Within MACE-MPA-0 (machine-learned potential), orthorhombic Sc<sub>2</sub>S<sub>3</sub> (Pbcn) is found to have a softest optical mode frequency at q = 0 (negative if unstable) of 43.07 1/cm.

Electrons in Sb2Se3 (P21/m) was studied in r2SCAN+SOC (remark: The undoped crystal's own electrons and holes change the coefficient by 10 μV/K or more up to 10¹⁹ per cm³ at 600 K and up to 10¹⁹ at 900 K, and the second set's often at heavier doping and lower temperature too. Those values, of which some even have their sign reversed, hang on the gap, and on giving electrons and holes the same relaxation time. r2SCAN usually makes a gap too narrow. HSE06 gives these bands a gap of 0.42 eV), where its absolute Seebeck coefficient S(T = 600 K) at doping level N = 1e+19 cm⁻³ equals -230 μV K⁻¹, its absolute Seebeck coefficient S(T = 600 K) at doping level N = 1e+20 cm⁻³ equals -145 μV K⁻¹ and its absolute Seebeck coefficient S(T = 600 K) at doping level N = 1e+21 cm⁻³ equals -70 μV K⁻¹.

Within r²SCAN, orthorhombic ordered K<sub>2</sub>ZnSn<sub>0.5</sub>Si<sub>0.5</sub> (Amm2) is found to have an enthalpy of formation of -0.17 eV atom⁻¹.

Sr3Fe2O7 (I4/mmm) was studied in r2SCAN+U, where its Sr c-axis RMS displacement at 298 K equals 0.068 Å, its √⟨u_⊥c²⟩ of Sr at 298 K equals 0.076 Å, its Fe c-axis RMS displacement at 298 K equals 0.060 Å, its √⟨u_⊥c²⟩ of Fe at 298 K equals 0.054 Å, its O c-axis RMS displacement at 298 K equals 0.085 Å and its √⟨u_⊥c²⟩ of O at 298 K equals 0.085 Å.

tetragonal RbBa<sub>4</sub>Sb<sub>3</sub>O (I4/mcm) was studied in HSE, where its computed direct band gap equals 1.66 eV, its computed electronic band gap E<sub>g</sub> with SOC included equals 1.52 eV and its computed smallest same-k valence-to-conduction gap with SOC equals 1.62 eV.

Y on Zr's site next to interstitial F in monoclinic ZrO2 (P21/c) was studied in HSE (remark: Y_Zr–F_i can rearrange into a lower defect), where its total magnetization for charge state q = -2 equals 0 Bohr magnetons.

The point defect Bi<sub>Pd</sub> in L12 VPd<sub>3</sub> (1 of 24 replaced) was studied in PBEsol+DMFT, where its maximum long-time d-shell magnetic moment in the paramagnetic phase equals 2.106 Bohr magnetons and its largest instantaneous d-shell magnetic moment equals 2.644 Bohr magnetons.

tetragonal ordered Rb<sub>0.5</sub>K<sub>0.5</sub>Cu<sub>2</sub>P (I-4m2) was studied in HSE, where its computed bandgap equals 1.45 eV.

Within r2SCAN+U and HSE06, monoclinic Sr<sub>3</sub>CuMnO<sub>6</sub> (C2/c) is found to have a static ε<sub>r</sub> of 12.6.

monoclinic KCdFeCl<sub>5</sub> (C2/c) was studied in r2SCAN+U+rVV10 shifted to the HSE06 gap, where its refractive index at 589 nm nearly normal to the bc plane equals 1.76, its index of refraction along b at a wavelength of 589 nm equals 1.78 and its refractive index at 589 nm at 6° to the c axis equals 1.78.

orthorhombic Ca<sub>3</sub>Ga<sub>4</sub>O<sub>9</sub> (110) (Cmm2) (terminated by a half-occupied layer of O, with Ga beneath, from the bulk band edges) was studied in HSE, where its CBM depth below vacuum equals 3.12 eV.

Within r2SCAN+rVV10, C22H36CoN6O12 (P-1) is found to have a m<sub>h</sub>* along b of 24 m0.

Within r2SCAN+rVV10, Fm-3m LiH(100) on Im-3 IrP3(100) is found to have a work of separation W<sub>sep</sub> of 0.390 J m-2, a shortest interfacial contact distance of 2.54 Å and an interfacial dipole shift of -0.732 eV.

Within r2SCAN+rVV10, the TiRe (100) (Pm-3m)/AlInP<sub>2</sub> (100) (P-4m2) [zincblende (110)] interface is found to have a shortest interfacial contact distance of 2.36 Å and an interfacial dipole shift of -0.26 eV.

Within r2SCAN+rVV10 with HSE06 band edges, TiPtGe (100) (F-43m) with an Ir (100) (Fm-3m) overlayer (remark: this method failed a lab check: a barrier's change between two metals on one substrate) is found to have an E<sub>c</sub> − E<sub>F</sub> at the interface of 0.99 eV and an E<sub>F</sub> − E<sub>v</sub> at the interface of 0.51 eV.

The (110) surface of Pt5B2 (C2/c) (9.0 Å film) was studied in HSE, where its density of states N(E) averaged over approximately E<sub>F</sub> ± 0.2 eV equals 0.285 states/eV per atom.

trigonal Yb<sub>2</sub>O<sub>2</sub>(CN<sub>2</sub>) (P-3m1) was studied in r²SCAN, where its energy above the hull (EAH) equals 0.0 meV/atom, its atomisation energy per atom equals 5.93 eV atom⁻¹, its density equals 7.50 g/cm3 and its SOC-corrected formation energy equals -2.119 eV atom⁻¹.

monoclinic Y<sub>8</sub>Ag<sub>2</sub>In (C2/m) was studied in r²SCAN, where its density of electronic states at ε<sub>F</sub> equals 0.55 per eV per atom.

Within r2SCAN+rVV10, the Ca (111) (Fm-3m)/NbP (101) (I4<sub>1</sub>md) interface, fit 2 is found to have a work of separation W<sub>sep</sub> of 2.97 J m-2, a shortest interfacial contact distance of 2.65 Å and a work function of Ca minus that of NbP of -2.36 eV.

Within r2SCAN+rVV10 shifted to the HSE06 gap, LaIn2AlSe6 (C2/c) is found to have a computed absorption edge offset above E<sub>g</sub> of 0.10 eV, an absorption threshold for vertical transitions at α = 10 μm⁻¹ of 2.64 eV, an α<sub>direct</sub> at λ = 589 nm of 0.00 per μm and a maximum theoretical PV efficiency for a 0.5-micrometer-thick absorber (direct absorption only) of 16.8 %.

Within r²SCAN, KDy(SO4)2·H2O (P21/c) is found to have a per-atom electron population of the occupied K(3p) states of 6.0, a band center ε_3p − E<sub>VBM</sub> of occupied K states of -10.83 eV, a per-atom electron population of the occupied Dy(5d) states of 1.2, a band center ε_5d − E<sub>VBM</sub> of occupied Dy states of -4.09 eV, a per-atom electron population of the occupied H(1s) states of 0.3 and a band center ε_1s − E<sub>VBM</sub> of occupied H states of -6.84 eV.

Within r²SCAN, trigonal Ag<sub>2</sub>ScInO<sub>4</sub> (P-3m1) is found to have a per-atom electron population of the occupied In(5p) states of 0.7, a band center ε_5p − E<sub>VBM</sub> of occupied In states of -3.84 eV, a per-atom electron population of the occupied O(2p) states of 5.0 and a band center ε_2p − E<sub>VBM</sub> of occupied O states of -3.02 eV.

Within r2SCAN+U, Li4Fe5Sb3O16 (Cm) is found to have a net spin moment of 0.18 μB per atom.

Positive charge carriers (holes) in orthorhombic BaSn<sub>2</sub>O<sub>3</sub> (Imma) was studied in HSE06+SOC, where its absolute Seebeck coefficient S(T = 600 K) at doping level N = 1e+18 cm⁻³ equals 575 μV K⁻¹, its absolute Seebeck coefficient S(T = 600 K) at doping level N = 1e+19 cm⁻³ equals 378 μV K⁻¹, its absolute Seebeck coefficient S(T = 600 K) at doping level N = 1e+20 cm⁻³ equals 193 μV K⁻¹ and its absolute Seebeck coefficient S(T = 600 K) at doping level N = 1e+21 cm⁻³ equals 49 μV K⁻¹.

Cs2KTaPo4 (I-42m) was studied in r2SCAN+rVV10, where its cesium electric field gradient (V<sub>zz</sub>) equals -8.79 ×10²¹ V/m², its η of the EFG at Cs equals 0.55, its magnitude of the Cs quadrupole coupling constant equals 0.729 MHz, its highest ν<sub>NQR</sub>(Cs) equals 0.151 MHz, its potassium electric field gradient (V<sub>zz</sub>) equals -2.08 ×10²¹ V/m² and its η of the EFG at K equals 0.00.

hexagonal RaNiO<sub>3</sub> (P6<sub>3</sub>/mmc) (temperature: 300) was studied in r²SCAN, where its largest principal value of the r2SCAN BTE lattice thermal conductivity tensor at 300 K equals 57.18 W m⁻¹ K⁻¹, its lattice contribution to the thermal conductivity at 300 K (directional average, single isotope per element, r2SCAN + BTE) equals 22.87 W m⁻¹ K⁻¹, its four-phonon contribution to the total scattering rate of heat-carrying phonons at 300 K (BTE, r2SCAN) equals 13.1 %, its mean free path above which phonons carry half of the heat at 300 K (Boltzmann transport, r²SCAN) equals 39.1 nm, its κ<sub>L</sub> along a at 300 K (BTE, r2SCAN) equals 3.49 W m⁻¹ K⁻¹ and its κ<sub>lat</sub>,b (300 K, BTE, r2SCAN) equals 3.49 W m⁻¹ K⁻¹.

melt-quenched amorphous 58.5HfO<sub>2</sub>·39WO<sub>3</sub>·2.6La<sub>2</sub>O<sub>3</sub> was studied in r2SCAN+rVV10 (remark: a learned potential made the glass; this method failed its lab check; its conductivities tend to be low), where its Allen–Feldman (AF) thermal conductivity at T = 300 K equals 0.579 W m⁻¹ K⁻¹ and its α(300 K) equals 0.268 mm²/s.

Within r2SCAN+U, orthorhombic NaV<sub>3</sub>O<sub>5</sub>(PO<sub>4</sub>)<sub>2</sub> (Pna2<sub>1</sub>) is found to have a r2SCAN+U BTE phonon MFP at 50% thermal conductivity accumulation at 300 K of 13.2 nm and a four-phonon scattering fraction for heat-carrying modes at 300 K from the Boltzmann transport equation with r2SCAN+U of 19.7 %.

triclinic NaPuGe<sub>2</sub>Br<sub>8</sub> (P-1) was studied in r2SCAN+U, where its saturation magnetic polarisation J<sub>s</sub> equals 0.15 T.

Within r²SCAN, tetragonal SrHCl (P4/nmm) is found to have an electron eff. mass (ab plane) of 0.48 m0 and an electron effective mass along the c axis of 0.79 m0.

monoclinic Al<sub>3</sub>CrO<sub>6</sub> (Pc) was studied in r2SCAN+U, where its modulus of rigidity (G) equals 151 GPa, its elastic modulus (E) equals 378 GPa, its Poisson's ratio (μ) equals 0.25, its density equals 4.31 g/cm3, its incompressibility K equals 250 GPa and its universal anisotropy equals 0.05.

Within r2SCAN+rVV10, rhombohedral Rb<sub>5</sub>CuP<sub>2</sub> (R-3m) is found to have an average atomic basin volume of rubidium from Bader analysis of 28.7 Å^3, an average atomic basin volume of copper from Bader analysis of 22.5 Å^3 and an average atomic basin volume of phosphorus from Bader analysis of 44.1 Å^3.